{"formula": "ZrGeTe4", "sg": "Cmc2_1, orthorhombic", "xc": "HSE06+D3", "calculated Eg^dir [eV]": 0.64, "calculated density [g/cm³]": 6.85, "E_compound − E_competing phases [meV per atom]": -19}
{"formula": "Tl5Te2I", "sg": "I4/mcm, tetragonal", "xc": "r2SCAN+rVV10", "E_form [eV/atom]": -0.46, "experimental value": "formation enthalpy = -301.1 kJ/mol (298 K, EMF)"}
{"formula": "MgBe2N2", "sg": "P-3m1", "case": "at 4.5 GPa", "xc": "PBEsol", "lowest optical phonon frequency at Γ (imaginary shown as negative) [cm-1]": 341.1, "orientation-averaged phonon thermal conductivity at 300 K [W/m-K]": 47.69, "lattice thermal conductivity perpendicular to the c axis at 300 K [W/m-K]": 55.13, "κL,c(300 K) [W/m-K]": 32.83, "mean phonon thermal conductivity κph at 300 K, excluding phonon-isotope scattering [W/m-K]": 50.36}
{"formula": "ZrCaTeO6", "sg": "Pna2_1, orthorhombic", "xc": "r2SCAN", "E_form [eV/atom]": -2.56}
{"formula": "Zn2PtSr", "sg": "R-3m, rhombohedral", "xc": "r2SCAN", "K0 [GPa]": 65}
{"formula": "Ra3GeO", "sg": "Pnma, orthorhombic", "xc": "r2SCAN+rVV10", "calculated E_gap [eV]": 0.56}
{"formula": "NaEr(PO4)F", "sg": "C2/m", "xc": "r2SCAN", "E_form [eV/atom]": -3.24}
{"formula": "WSi3C4", "sg": "P3m1", "xc": "PET-OMAD-S (machine-learned potential)", "cell volume per atom [Å^3/atom]": 10.9}
{"formula": "SrTiP2O8", "sg": "C2/m, monoclinic", "xc": "r2SCAN", "calculated density [g/cm³]": 3.48, "E_compound − E_competing phases [meV per atom]": -7, "E_coh [eV/atom]": 5.95, "experimental value": "SrTiP2O8 (C2/c): density = 3.492 g/cm³ (single crystal, 298 K, X-ray density, single-crystal X-ray diffraction)"}
{"formula": "CuLuCl4", "sg": "I4_1/a, tetragonal", "xc": "r2SCAN+rVV10", "E_form [eV/atom]": -1.91}
{"formula": "ZnZr5Ge3", "sg": "P6_3/mcm, hexagonal", "xc": "r2SCAN", "E_form [eV/atom]": -0.76}
{"formula": "Ga4SeS3", "case": "2D slab", "xc": "LDA", "remark": "doubtful", "valence band maximum below the vacuum level [eV]": 6.40}